Calculations on Ag2Ta2Se5 (P21/c) with r2SCAN+rVV10 yield a density ρ of 7.88 g/cm³, a formation energy with respect to competing phases of 18 meV per atom, an energy of cohesion of 4.71 eV/atom and a density of states at the Fermi level of 0.32 per eV per atom.
With DFT-PBEsol, we obtain for wurtzite zinc(II) oxide (P6_3mc) a density ρ of 5.737 g/cm³, an average nearest-neighbor distance ⟨dNN⟩ of 1.969 Å, a cell parameter a of 3.230 Å, a lattice parameter c of 5.215 Å and an average distance from the Zn site to its 4 nearest neighbors of 1.971 Å. In experiments on it, the density is 5.67 g/cm³ (zincite) and a = 3.25, c = 5.213 Å (wurtzite, 298 K).